Simulation summary

ordered Al0.5In0.5CuO2 (P2/m) was studied in GGA-PBE, where its volume of the conventional unit cell equals 97.59 Å³ and its number of atoms in the cell equals 8.

Within GGA-PBE, AgGaTe2 (I-42d) is found to have a volume of the conventional unit cell (16 atoms) of 505.4 Å³.

Be4Nb4N7 (P6_3/m) was studied in r2SCAN meta-GGA, where its volume of the conventional unit cell equals 551.4 Å³ and its number of formula units Z equals 4.

ordered Cd0.75Zn0.25S0.75Te0.25 (P3m1) was studied in HSE06 hybrid DFT, where its volume of the conventional unit cell equals 210.4 Å³ and its number of atoms in the cell equals 8.

ZnHg4STe4 (Imm2) was studied in GGA-PBEsol, where its volume of the conventional unit cell equals 623.0 Å³ and its number of formula units Z equals 2.

CaLuRh4 (F-43m) was studied in GGA-PBEsol, where its volume of the conventional unit cell equals 406.1 Å³ and its number of atoms in the cell equals 24.

ZrIrAl2 (Cmcm) was studied in r2SCAN meta-GGA, where its volume of the conventional unit cell (Z = 4) equals 272.2 Å³ and its volume per atom equals 17.01 Å³.

Within r2SCAN meta-GGA, HgMo6S8 (R-3) is found to have a volume of the conventional unit cell (hexagonal axes) of 842.0 Å³, a number of formula units Z of 3 and a volume per atom of 18.71 Å³.

Within r2SCAN meta-GGA, ordered Sr0.5Ca0.5HfO3 (Imm2) is found to have a volume of the conventional unit cell (20 atoms) of 265.4 Å³ and a volume per atom of 13.27 Å³.

Within MS-PBEl, LaIrPt (Imma) is found to have a volume of the conventional unit cell of 227.9 Å³ and a number of formula units Z of 4.

Within AM05, AlN is found to have a volume of the conventional unit cell of 41.99 Å³, a number of atoms in the cell of 4 and a volume per atom of 10.50 Å³.

Within r2SCAN meta-GGA, Ba4ZnSi3 (Pmm2) is found to have a volume of the conventional unit cell (8 atoms) of 263.8 Å³.